Computed values

orthorhombic Rb2NiO3 in #63
functional: r²SCAN
unit-cell volume (Z = 4): 469.9 Å³

SrHfSb2 in R-3m
functional: r²SCAN
unit-cell volume (hexagonal axes): 361.1 Å³
number of formula units Z: 3
volume per atom: 30.09 Å³

orthorhombic Pd3Pt2Ag3 in #38
functional: PET-OMAD-S (machine-learned potential)
unit cell volume: 245.2 Å³
number of formula units Z: 2

Tl2CdF4 in I4/mmm
functional: HSE06
unit-cell volume: 274.8 Å³
number of atoms in the cell: 14

HfZrCN in P4/mmm
functional: PET-OMAD-S (machine-learned potential)
unit cell volume (4 atoms): 48.04 Å³

Cs3Mo2O8 in C2/c
functional: r2SCAN+U
cell volume (Z = 4): 1152 Å³

rhombohedral RbRhTe2 in #166
functional: PBEsol0
volume of the unit cell (hexagonal axes): 338.1 Å³
number of formula units Z: 3
volume per atom: 28.17 Å³

TiSn2 in Fddd
functional: HSEsol
volume of the unit cell (Z = 16): 1033 Å³

Y24Al7OsO48 in Cm
functional: r²SCAN
volume of the conventional unit cell (Z = 2): 2099 Å³

Al2Fe2Co in C2/m
functional: MACE-MPA-0 (machine-learned potential)
cell volume V: 122.1 Å³
number of atoms in the cell: 10

AuScTe2 in I-42d
functional: HSE06
unit-cell volume (Z = 4): 530.6 Å³

monoclinic In2GaAlS6 in #8
functional: r²SCAN
cell volume: 423.7 Å³
number of formula units Z: 2

monoclinic CsAsF4 in #4
functional: r²SCAN
unit-cell volume: 250.7 Å³
number of atoms in the cell: 12
volume per atom: 20.89 Å³

orthorhombic Hg5Se2Te3 in #71
functional: r²SCAN
cell volume (20 atoms): 531.1 Å³

isoferroplatinum (FePt3)
functional: r²SCAN
volume of the conventional unit cell: 58.60 Å³
number of atoms in the cell: 4

hexagonal Zr4AlC2As in #187
functional: HSE03
volume of the conventional unit cell (Z = 1): 134.2 Å³

cubic Rb7Hg4TlTe4 in #215
functional: r2SCAN+rVV10
volume of the conventional unit cell (16 atoms): 600.2 Å³

tetragonal Zr2GeSiO8 in #82
functional: PBEsol
cell volume: 243.8 Å³
number of formula units Z: 2

monoclinic Cr2RuS5 in #9
functional: r2SCAN+rVV10
unit-cell volume (32 atoms): 521.0 Å³
volume per atom: 16.28 Å³

tetragonal InTe
functional: r²SCAN
volume of the unit cell: 533.1 Å³
number of atoms in the cell: 16
volume per atom: 33.32 Å³

tetragonal TiPt5P in #123
functional: PBEsol
volume of the conventional unit cell: 104.8 Å³
number of atoms in the cell: 7

monoclinic TaAl6 in #12
functional: PET-OMAD-S (machine-learned potential)
unit cell volume: 228.9 Å³
number of formula units Z: 2
volume per atom: 16.35 Å³

Au3AgZn4 in R-3m
functional: MACE-MPA-0 (machine-learned potential)
conventional cell volume (hexagonal axes, 24 atoms): 387.3 Å³

monoclinic SnPtS4 in #10
functional: PBE+D3(BJ)
cell volume (Z = 1): 119.9 Å³

trigonal ZnGe2F6 in #147
functional: r²SCAN
unit cell volume: 153.5 Å³
number of atoms in the cell: 9

tetragonal Ni3Ag in #139
functional: PBEsol
unit cell volume: 190.9 Å³
number of formula units Z: 4
volume per atom: 11.93 Å³

MoW5Si2 in P-4m2
functional: PET-OMat-S (machine-learned potential)
volume of the conventional unit cell (8 atoms): 120.7 Å³

orthorhombic Al4PNSb2 in #38
functional: HSE06
unit-cell volume (Z = 2): 336.1 Å³

cubic IrAgO3 in #227
functional: MACE-MPA-0 (machine-learned potential)
unit cell volume: 1042 Å³
number of atoms in the cell: 80

tetragonal AgIr7 in #123
functional: GFN1-xTB (tight binding)
unit-cell volume (8 atoms): 124.6 Å³

monoclinic C14H8S4 in #9
functional: r2SCAN+rVV10
unit cell volume: 1226 Å³
number of atoms in the cell: 104
volume per atom: 11.79 Å³

rhombohedral PtCu6 in #166
functional: PET-MAD-S 1.6 (machine-learned potential)
cell volume (hexagonal axes): 256.2 Å³
number of atoms in the cell: 21
volume per atom: 12.20 Å³